Formula & Symmetry & System & Functional & Remark & Result \\
\hline
Mg$_{2}$SbN & P6$_{3}$/mmc & - & DFT (r2SCAN) & - & field gradient Vzz (Mg) 1.76 ×10²¹ V/m²; field gradient's asymmetry (Mg) 0.00; quadrupole coupling size (Mg) 8.49 MHz; highest NQR line (Mg) 2.55 MHz; field gradient Vzz (Sb) -52.4 ×10²¹ V/m²; field gradient's asymmetry (Sb) 0.00 \\
HoSnGe & Cmcm & - & DFT (r2SCAN) & 4f levels left out & computed band gap 0.00 eV \\
CaMnF$_{6}$ & R$\bar{3}$ & - & DFT (r2SCAN) & doubtful: two programs disagree under PBEsol & lowest optical phonon at the zone centre (negative if imaginary) 106.5 cm⁻¹ \\
non-crystalline Al$_{20.3}$Nb$_{14.1}$O$_{65.6}$ & - & - & r2SCAN+rVV10 & a learned potential made the glass & density 4.023 g/cm³; Young's modulus 116.049 GPa; mean coordination of the cations 5.059; mean bond length 1.884 Å; formation energy -3.037 eV/atom \\
Ta$_{2}$NbAu & P4/mmm & - & hybrid DFT (HSE06) & - & elastic constant C13 155.6 GPa; elastic constant C33 269.6 GPa; elastic constant C44 58.53 GPa; Poisson's ratio (Hill average) 0.361; longitudinal speed of sound in a polycrystal 4.313 km/s; transverse speed of sound in a polycrystal 2.013 km/s \\
In3UI2Cl6 & C2/m & - & r2SCAN+U & - & sizes of spin moments (with spin-orbit coupling, U) 2.50 μB \\
AgCd$_{2}$GaSe$_{4}$ & I$\bar{4}$2m & point defect $\mathrm{In_{Cd}}$, at the allowed chemical potentials that minimize its formation energy & r2SCAN+rVV10 with HSE06 band edges & - & formation energy with Fermi level at valence band top (charge +1) -0.71 eV; formation energy with Fermi level at valence band top (charge 0) 0.72 eV \\
La$_{2}$ScZrAs$_{4}$ & P2/m & - & DFT (r2SCAN) & - & nearest neighbours (Zr–As) 2.79 Å; nearest neighbours (Sc–As) 2.80 Å; nearest neighbours (La–As) 3.02 Å \\
Sr$_{2}$MgLi & P4mm & - & PET-OMAD-S (machine-learned potential) & - & lowest optical phonon at the zone centre (negative if imaginary) 58.28 cm⁻¹ \\
C$_{2}$H$_{8}$N$_{4}$O$_{6}$Zn & P$\bar{1}$ & - & r2SCAN+rVV10 & - & elastic constant (C24) 6.6 GPa; elastic constant (C25) -2.5 GPa; elastic constant (C26) 5.8 GPa; elastic constant (C34) 13.8 GPa; elastic constant (C35) -4.9 GPa; elastic constant (C36) 9.0 GPa \\
Na$_{4}$PoS & I4$_{1}$/amd & - & r2SCAN+rVV10 & - & electron density of states mass 0.23 m_e; effective density of conduction states at 300 K 2.7e+18 per cm³; distance to the next conduction band 1.08 eV; hole mass 5.5 m_e; hole density of states mass 10 m_e; effective density of valence states at 300 K 8e+20 per cm³ \\
FeGaAl & Pmmm & (001) surface, ending in FeGa over Al & DFT (r2SCAN) & - & work function 4.78 eV \\
Mn3PSe8 & R-3m & at 300 K & r2SCAN+rVV10 & - & frequency below which heat is carried in 100 nm grains (50%) 70 cm-1; frequency below which heat is carried in 100 nm grains (90%) 125 cm-1 \\
SrCa4O5 & C2/m & Mn on Ca's site, site 4i at 0.4 0 0.6 & r2SCAN with HSE06 band edges & - & zero phonon line (electron capture at charge +1) 2.83 eV \\
Na5AuP2 & P63/mmc & - & DFT (r2SCAN) & - & energy above hull 0.0 meV/atom; cohesive energy 2.47 eV/atom; density 3.33 g/cm³; formation energy with spin-orbit coupling -0.530 eV/atom \\
Ti$_{5}$NbC$_{6}$ & C2/m & neutral point defect $\mathrm{V_{Nb}}$, Nb-rich limit & DFT (r2SCAN) & - & formation energy 6.31 eV \\
Cu$_{2}$Ga$_{2}$Te$_{3}$S & C2 & point defect $\mathrm{S_{i}}$ & the study of a defect in HSE06 (with r2SCAN+rVV10's lattice and size correction) & - & defect's acceptor level by HSE06, above the valence-band top 1.43 eV; defect's deepest level by HSE06, from the nearer band edge 0.13 eV \\
MgHg$_{2}$Te$_{3}$ & Cc & (33$\bar{1}$)-oriented surface, MgHg$_{2}$Te$_{3}$ termination above MgHg$_{2}$Te$_{3}$, from the bulk band edges & hybrid DFT (HSE06) & - & surface electron affinity 4.56 eV \\
SrGaSbO$_{5}$ & P$\bar{1}$ & - & DFT (r2SCAN) & - & shear modulus 50 GPa; Young's modulus 129 GPa \\
MnHfN$_{2}$ & I4$_{1}$/amd & - & r2SCAN+U & - & magnetic moment 0.00 μB per atom \\
argutite (germanium(IV) oxide) & - & shear strain of +3.6% between the [001] and [100] directions & AM05 & - & energy relative to the unstrained cell 5.204 meV/atom; shear stress 4.707 GPa \\
Ca3USc2As6 & C2/m & - & hybrid DFT (HSE06) & - & computed least direct gap 1.48 eV; computed band gap with spin-orbit coupling 0.98 eV; computed least direct gap with spin-orbit coupling 1.40 eV \\
C$_{10}$H$_{22}$N$_{4}$S$_{2}$ & P2$_{1}$/c & - & r2SCAN+rVV10 & - & nearest neighbours (C–H) 1.09 Å; nearest neighbours (C–N) 1.18 Å; nearest neighbours (C–S) 1.63 Å \\
Sc2MgCoC & P4/mmm & - & DFT (r2SCAN) & - & shear modulus 72.6 GPa; Young's modulus 177 GPa; Poisson ratio 0.22; density 3.86 g/cm³; hydrostatic bulk modulus 104 GPa; universal anisotropy index 0.81 \\